First-principles data

- CuZnAl (111) (F-43m, #216): r²SCAN E_surf 1.12 J/m²
- Ge3S2Te4 (P3m1), at 4 GPa: r²SCAN average DOS within approximately ±0.2 eV of the Fermi level 0.544 states/eV per atom
- Zr4RhPt (I422, #97): r²SCAN dNN(Rh–Pt) 2.78 angstrom, dNN(Zr–Rh) 2.83 angstrom
- Sr2Ca3Si7 (P-62m, #189): r²SCAN ħω_p (intraband, unscreened) 2.49 eV, unscreened plasma energy (minimum over polarisation directions) 1.14 eV, lowest plasmon energy ħω_pl 13.36 eV, solar absorptance αs (opaque) 58 %, luminous transmittance of a 10 nm thick film 37 %, spectral extent of optical hyperbolicity 0.21 eV
- Mg3Pt4Zn (I4/mmm): optPBE-vdW average DOS within approximately ±0.2 eV of the Fermi level 0.222 states/eV per atom
- CdZnGe2As4 (102) (I-42m, #121): r²SCAN+rVV10 E_surf 0.67 J/m²
- chalcopyrite AgGaS2, F at the S position (FS): HSE (+1/-1) defect level above the top of the valence band 1.88 eV, (+1/-1) defect level below the bottom of the conduction band 0.37 eV
- Cd2CoBr6 (P-31m, #162): r²SCAN+U+rVV10 principal EFG component Vzz at the Br site -4.51 ×10²¹ V/m², ηQ(Br) 0.78, abs(CQ) for Br 33.7 MHz, maximum bromine nuclear quadrupole resonance (NQR) frequency 18.5 MHz
- cubic Laves phase TiCo2, Pb at the Co position (PbCo), 1 out of 16: GGA-PBEsol substitution energy 2.41 eV
- SrCaAg2 (Fm-3m): PET-MAD-S 1.6 (machine-learned potential) average volume per atom 27.2 A^3/atom
- Sr3Tl2Pb (Cmmm, #65): r²SCAN mean net atomic charge of Sr from Bader analysis 1.30 e, mean net atomic charge of Tl from Bader analysis -1.19 e, mean net atomic charge of Pb from Bader analysis -1.53 e
- Ta2CuZn3 (P63/mmc): r²SCAN K0 174 GPa
- BaGa4 (I4/mmm, #139): r²SCAN interband part of Im ε(ω) at a photon energy of 0.5 eV 48, interband part of Im ε(ω) at a photon energy of 0.75 eV 36, interband part of Im ε(ω) at a photon energy of 1 eV 22, interband part of Im ε(ω) at a photon energy of 1.25 eV 23, interband part of Im ε(ω) at a photon energy of 1.5 eV 25, interband part of Im ε(ω) at a photon energy of 2 eV 25
- Cs2RhF4Cl2 (I4/mmm, #139), neutral Cl self-interstitial (Cl_i), 36-site supercell, all Δμ = 0 relative to the elemental phases: PET-OMat-S+D3(BJ) (machine-learned potential) E_f 0.46 eV
- CuTiTeO6 (C2/c, #15): r²SCAN K0 90 GPa
- CaPt3B (P4mm, #99): r²SCAN ΔHf -0.78 eV atom⁻¹
- NbFeCoIr (Pmmm, #47), 193Ir nuclear gamma resonance (NGR) spectrum: r²SCAN Ir Mössbauer isomer shift with respect to iridium metal 1.38 mm/s
- Ga2BiAs (P-4m2, #115): r²SCAN+rVV10 D(EF) 0.007 per eV per atom
- SrCu3Cr4O12 (Im-3, #204): r²SCAN+U (remark: metallic, and in good metals electrons carry most of the heat) Pugh's ratio B/G 1.81, speed of sound (longitudinal) 8.12 km/s, transverse sound velocity 4.58 km/s, mean sound speed 5.10 km/s, Debye temperature (ΘD) 713 K, minimum lattice thermal conductivity 2.1 W/m·K
- MnFeGe (0001) (P-3m1, #164), terminated by half a plane of Mn over Ge: r²SCAN WF 3.68 eV
- In3GaP4 (P-43m, #215), P(2p3/2) photoemission peak: HSE electron binding energy with the valence band edge Ev taken as zero 127.75 eV
- PoSbBr (P3m1, #156), two-dimensional crystal, 2L: PET-MAD-S 1.6+D3(BJ) (machine-learned potential) cleavage energy 0.47 J/m²
- Cd3N2 (C2/m), on the lattice of Ca3N2: r²SCAN average DOS within approximately ±0.4 eV of the Fermi level 0.206 states/eV per atom
- La4SnSe2S (Imma, #74): r²SCAN+rVV10 ħω_p (intraband, unscreened) 3.01 eV, unscreened plasma energy (minimum over polarisation directions) 2.83 eV, lowest plasmon energy ħω_pl 11.56 eV, solar absorptance αs (opaque) 61 %, luminous transmittance of a 10 nm thick film 50 %, spectral extent of optical hyperbolicity 0.00 eV
- Ti10Nb4Ga (C2/m): r²SCAN Ga 4p orbital occupancy per atom 2.8, mean energy of the filled gallium 4p states measured from the Fermi level -2.40 eV
- Cs2RbKI4 (Cmmm, #65): r²SCAN+D4 (remark: doubtful) harmonic average of the effective mass of holes over crystal directions 1.192 m0
- NbOBr2 (C2, #5): r²SCAN (remark: signs depend on the cell's orientation) second-order nonlinear coefficient d22 25.5 pm/V, second-order nonlinear coefficient d23 -3.72 pm/V, second-order nonlinear coefficient d14 1.56 pm/V, second-order nonlinear coefficient d16 -1.32 pm/V
- BaIn2H2 (P-3m1, #164): HSEsol c33 46.84 GPa, c44 35.42 GPa, polycrystalline Poisson's ratio ν (Hill average) 0.162, longitudinal sound speed in the polycrystalline material 3.765 km/s, transverse acoustic velocity vT in polycrystalline form 2.391 km/s, θD^el 287.1 K
- HfZrTi2Ir2 (Imm2), 1 + 1 superlattice: PET-OMat-S (machine-learned potential) θD^el 322.4 K
- CuZn2(PO4)2 (I4cm, #108): r²SCAN average volume per atom 13.8 A^3/atom
- ZrTiI4, sheet: HSE calculated highest occupied to lowest unoccupied eigenvalue gap 0.589 eV
- Ba3Sn2O7 (Cmmm, #65), (001) in-plane biaxial strain of -1%: r²SCAN average volume per atom 15.4 A^3/atom